* GdH9C6O9 (space group P21): PBEsol, at the ground state's structure predicted Ce³⁺ 5d level position below the host CBM 0.52 eV
* Cs3Y2I9 (space group P63/mmc, no. 194): PBEsol, at the ground state's structure predicted Ce³⁺ 5d level position below the host CBM 0.64 eV
* LaYI2Cl4 (space group R32): r2SCAN+U, at the ground state's structure predicted Ce³⁺ 5d level position below the host CBM 0.78 eV
* Cs2NaLuH6 (space group Fm-3m, no. 225): PBEsol, at the ground state's structure predicted Ce³⁺ 5d level position below the host CBM 1.20 eV